Simulation summary

| Compound | Space group | Functional | Remark | Magnetic moment [μB per formula unit] |
|---|---|---|---|---|
| RbTlCl2 | Fd-3m, #227 | r²SCAN | - | 0.00 |
| Tb3AuSnS7 | P63 | r²SCAN | 4f moments left out | 0.00 |
| Ni4TiPbO8 | F-43m | RPBE | not the ground state | 7.95 |
| NaScGe2O6 | C2/c | r²SCAN | - | 0.00 |
| NiPtAu2 | P-6m2 | LDA | - | 0.26 |
| AlHSe | P21/m, #11 | r2SCAN+rVV10 | - | 0.00 |
| Sc4Zr2Ti3Al19 | P4/mmm, #123 | r²SCAN | the magnetic order is undecided | 1.03 |
| Ca2HfGeO6 | Cmc21 | r²SCAN | - | 0.00 |
| Y5P4Se | Immm | r²SCAN | - | 0.00 |
| Ba3Fe3O8 | P-3m1, #164 | r²SCAN | the magnetic order is undecided | 4.00 |
| Pd8As | Cmmm, #65 | r²SCAN | - | 0.00 |
| Eu2PBr | R-3m, #166 | HSE06 | - | 14.00 |